Computed values

At the DFT (r2SCAN) level, Ba3MoO6 (C2/m) shows an ω_LO,max of 675 cm⁻¹.
At the r²SCAN + spin-orbit coupling level, triclinic Bi3 O5 (P-1) (remark: The undoped crystal's own electrons and holes change the coefficient by 10 μV/K or more up to 10¹⁸ per cm³ at 900 K, and the second set's often at heavier doping and lower temperature too. Those values hang on the gap, and on giving electrons and holes the same relaxation time. r2SCAN usually makes a gap too narrow. HSE06 gives these bands a gap of 2.10 eV) shows an undoped thermopower S at 900 K with relaxation time inversely proportional to the DOS of -508 μV K⁻¹.
At the EAM (force field) level, cubic Au1 Fe4 Mo1 (F-43m) shows an atomic volume of 13 Å^3/atom.
According to DFT (r2SCAN), wurtzite lithium chloride has an electron Fröhlich coupling constant of 2.21, an e⁻ polaron binding energy of 124 meV, a m*_pol (electron) of 0.81 m_e, a hole–LO-phonon Fröhlich coupling α_h of 4.52, a polaron binding energy E_p (holes) of 265 meV and a mean energy of the longitudinal polar phonons of 55 meV.